DFT results

Q: What does r2SCAN meta-GGA give for Zr4CuGa3 (Pmm2)?
A: The average QTAIM charge of Zr is 1.37 e, the average QTAIM charge of Cu is -1.42 e and the average QTAIM charge of Ga is -1.35 e.

Task: estimate the r2SCAN meta-GGA result for LaInTeO6 (P312).
Answer: average QTAIM charge of La 2.31 e, average QTAIM charge of In 1.98 e, average QTAIM charge of Te 3.43 e and average QTAIM charge of O -1.29 e